1. BaSrFe2O6 [P4/mmm], +2.25% shear strain between [001] and [100]: GGA-PBEsol (remark: doubtful) spin polarisation in the vicinity of the Fermi level -26.09 %
2. Dy2ScInO [P4/mmm]: HSE spin polarisation in the vicinity of the Fermi level -13.24 %, highest spin moment of any atom 5.072 μ_B
3. Fe2Pd3Pt2Ni [Pmm2]: r²SCAN spin polarisation in the vicinity of the Fermi level -51.76 %, highest spin moment of any atom 3.235 μ_B
4. Mn2Fe4SnSi [P4/mmm], 1 + 1 superlattice: DFT-LDA (remark: doubtful: the average over energy may be far from the value at the Fermi level itself, and can even change the other way) spin polarisation in the vicinity of the Fermi level 53.43 %
5. FePtCu2 [I-4m2], (100) surface, 3.7 Å thick film: HSE (remark: doubtful) spin polarisation in the vicinity of the Fermi level -11.35 %
6. Zr2TaMn3 [P4/mmm], +1.6% uniaxial strain parallel to [001]: GGA-PBEsol (remark: doubtful) spin polarisation in the vicinity of the Fermi level -30.05 %, highest spin moment of any atom 0.622 μ_B
7. Mn4AuC2As [P-6m2]: BEEF-vdW spin polarisation in the vicinity of the Fermi level -33.58 %, highest spin moment of any atom 2.464 μ_B
8. Sc3CoCu2 [P4/mmm]: MGGAC (remark: doubtful) spin polarisation in the vicinity of the Fermi level 12.83 %
9. K2OsRuO6 [R-3m]: GGA-PBEsol (remark: doubtful) spin polarisation in the vicinity of the Fermi level 1.76 %
10. Ni4Cu3Zn [I4/mmm], (100) surface, 4.0 Å film: HISS spin polarisation in the vicinity of the Fermi level -12.68 %, highest spin moment of any atom 0.969 μ_B